Calculated properties

1. Heusler InTiCu2 in Fm-3m: r²SCAN energy of the highest-frequency phonon mode 31 meV
2. Nb3N2 in R-3c: r²SCAN energy of the highest-frequency phonon mode 73 meV
3. CaPdF4 in I4/mcm, electrons: PBEsol on HSE06 bands (remark: The power factor isn't converged with the carriers' mesh of wavevectors; At their thermal speed the carriers would travel less than 0.5 nm between collisions, so transport in bands, which the calculation assumes, doesn't hold) energy of the highest-frequency phonon mode 70 meV
4. Ti4CO in I41md: r²SCAN energy of the highest-frequency phonon mode 86 meV
5. GaHf2C in P63/mmc: PBEsol+SOC energy of the highest-frequency phonon mode 80 meV